1. triclinic Al2HgSeTe3 (space group #1): r2SCAN conventional cell volume (Z = 1) 219.1 Å³
2. MnPtCu (space group P3m1): PBE (remark: not the ground state) conventional cell volume 42.50 Å³, number of atoms in the cell 3
3. orthorhombic Al4RhEu (space group #51): PBE+U conventional cell volume 232.0 Å³, number of formula units Z 2, volume per atom 19.33 Å³
4. orthorhombic InCuS2 (space group #62): r2SCAN conventional cell volume 312.5 Å³, number of atoms in the cell 16
5. cubic SnCdCa (space group #216): r2SCAN conventional cell volume (Z = 4) 336.1 Å³, volume per atom 28.01 Å³
6. PbGe2Se3 (space group P-3m1): PBE conventional cell volume (Z = 1) 150.1 Å³
7. cubic PdFe (space group #221): SevenNet-l3i5 (machine-learned potential) (remark: not the ground state) conventional cell volume (Z = 1) 29.07 Å³
8. tetragonal CTe2 (space group #136): HSE06+D3 conventional cell volume (Z = 2) 242.6 Å³